DFT results

At the DFT-r2SCAN level, ZnAuCuMg3Y3 (P-6, no. 174) shows an unscreened plasma frequency of 3.77 eV, an rms band velocity at the Fermi level of 3.80 ×10⁵ m/s, a ρ·λ of 14.6 ×10⁻¹⁶ Ω m², a lowest Drude plasma frequency of 3.14 eV, a maximum plasma frequency of 4.79 eV and a ρ × λ (best axis) of 8.81 ×10⁻¹⁶ Ω m². According to DFT-r2SCAN, intermetallic YPtAuZn (R3m, no. 160) has an unscreened plasma frequency of 5.85 eV, an rms band velocity at the Fermi level of 7.42 ×10⁵ m/s, a ρ·λ of 11.6 ×10⁻¹⁶ Ω m², a lowest Drude plasma frequency of 4.15 eV, a maximum plasma frequency of 6.53 eV and a ρ × λ (best axis) of 9.70 ×10⁻¹⁶ Ω m². According to DFT-r2SCAN, the vanadium chromium silicide VCrSi4 (P2, no. 3) has an unscreened plasma frequency of 1.62 eV, an rms band velocity at the Fermi level of 2.12 ×10⁵ m/s, a ρ·λ of 51.8 ×10⁻¹⁶ Ω m², a lowest Drude plasma frequency of 1.24 eV, a maximum plasma frequency of 2.16 eV and a ρ × λ (best axis) of 47.5 ×10⁻¹⁶ Ω m². According to DFT-r2SCAN, Ag5Zn5Ga2 (C2/m) has an unscreened plasma frequency of 7.02 eV, an rms band velocity at the Fermi level of 11.2 ×10⁵ m/s, a ρ·λ of 11.8 ×10⁻¹⁶ Ω m², a lowest Drude plasma frequency of 6.14 eV, a maximum plasma frequency of 7.80 eV and a ρ × λ (best axis) of 9.86 ×10⁻¹⁶ Ω m². At the DFT-r2SCAN level, Heusler GaNbRu2 shows an unscreened plasma frequency of 1.22 eV, an rms band velocity at the Fermi level of 4.38 ×10⁵ m/s and a ρ·λ of 147 ×10⁻¹⁶ Ω m². According to DFT-r2SCAN, intermetallic TaFe4Sn (F-43m, no. 216) has an unscreened plasma frequency of 1.35 eV, an rms band velocity at the Fermi level of 2.11 ×10⁵ m/s, a ρ·λ of 68.7 ×10⁻¹⁶ Ω m² and a spin polarisation of the current of 20 %. According to DFT-r2SCAN, the cerium ruthenium boride CeRu3B2 (P6/mmm, no. 191) has an unscreened plasma frequency of 3.94 eV, an rms band velocity at the Fermi level of 3.65 ×10⁵ m/s, a ρ·λ of 12.5 ×10⁻¹⁶ Ω m², a lowest Drude plasma frequency of 3.21 eV, a maximum plasma frequency of 5.09 eV and a ρ × λ (best axis) of 8.04 ×10⁻¹⁶ Ω m². According to DFT-r2SCAN, ordered Zr0.8Ti0.2Fe (P4/mmm, no. 123) has an unscreened plasma frequency of 5.15 eV, an rms band velocity at the Fermi level of 4.43 ×10⁵ m/s, a ρ·λ of 9.14 ×10⁻¹⁶ Ω m², a lowest Drude plasma frequency of 4.40 eV, a maximum plasma frequency of 5.49 eV and a ρ × λ (best axis) of 7.95 ×10⁻¹⁶ Ω m². According to DFT-r2SCAN, Hf2IrPd (C2/m) has an unscreened plasma frequency of 3.44 eV, an rms band velocity at the Fermi level of 3.58 ×10⁵ m/s, a ρ·λ of 16.0 ×10⁻¹⁶ Ω m², a lowest Drude plasma frequency of 3.16 eV, a maximum plasma frequency of 3.82 eV and a ρ × λ (best axis) of 13.1 ×10⁻¹⁶ Ω m². At the DFT-r2SCAN level, intermetallic HfZrFeNi (F-43m, no. 216) shows an unscreened plasma frequency of 4.18 eV, an rms band velocity at the Fermi level of 3.35 ×10⁵ m/s, a ρ·λ of 10.6 ×10⁻¹⁶ Ω m² and a spin polarisation of the current of 35 %. At the DFT-r2SCAN level, the holmium nickel antimonide HoNiSb2 (P4/nmm, no. 129) shows an unscreened plasma frequency of 4.11 eV, an rms band velocity at the Fermi level of 5.17 ×10⁵ m/s, a ρ·λ of 17.1 ×10⁻¹⁶ Ω m², a lowest Drude plasma frequency of 2.64 eV, a maximum plasma frequency of 4.67 eV and a ρ × λ (best axis) of 13.6 ×10⁻¹⁶ Ω m². According to DFT-r2SCAN, SrIrGa6 (P4/mmm) has an unscreened plasma frequency of 5.16 eV, an rms band velocity at the Fermi level of 7.88 ×10⁵ m/s, a ρ·λ of 15.4 ×10⁻¹⁶ Ω m², a lowest Drude plasma frequency of 4.02 eV, a maximum plasma frequency of 5.64 eV and a ρ × λ (best axis) of 12.9 ×10⁻¹⁶ Ω m².